Formula	Space group	Case	Functional	Result
BaAg2GeSSe3	#1	-	HSE06	calculated direct band gap 1.427 eV
VFeSb	F-43m	-	PBE0	calculated direct band gap 2.835 eV
K2SnF6	#162	-	HSE06	calculated direct band gap 7.935 eV
Cs6OS2	P-3m1	at 0.5 GPa	DD-r2SCANH	calculated direct band gap 4.058 eV; median of the optical transition energies 8.296 eV